1L-InOBr/1L-GaS
functional: HSE06 with r²SCAN's spin-orbit shift
computed Eg(GaS): 3.30 eV
computed Eg(InOBr): 3.65 eV

1L-GeS/1L-GaSe
functional: HSE06 with r²SCAN's spin-orbit shift
computed Eg(GaSe): 2.98 eV
computed Eg(GeS): 2.38 eV

In2Se3-oct on MoSi2N4
functional: HSE06 with r²SCAN's spin-orbit shift
computed Eg(MoSi₂N₄): 2.40 eV
computed Eg(In₂Se₃-oct): 1.50 eV

WTeS on PtTe2
functional: HSE06 with r²SCAN's spin-orbit shift
computed Eg(PtTe₂): 0.646 eV
computed Eg(WTeS): 1.65 eV